Simulation summary

compound, space group, functional, result
Ba2SrHf2O7, "I4/mmm, no. 139", DFT (PBEsol), unit cell volume (Z = 2) 366.8 Å³
hcp molybdenum, -, MACE-MPA-0 (machine-learned potential), unit cell volume (2 atoms) 32.40 Å³
rock-salt CdTe, Fm-3m, PBE+D4, volume of the unit cell 222.4 Å³; number of formula units Z 4
InAlAsP, "Pmm2, no. 25", SevenNet-0 (machine-learned potential), unit cell volume 99.10 Å³; number of atoms in the cell 4